Calculated properties

Q: What does r²SCAN+rVV10 give for monoclinic AuAlF8 (gold aluminum fluoride) (P2_1, No. 4)?
A: The unit cell volume (20 atoms) is 248.4 Å³.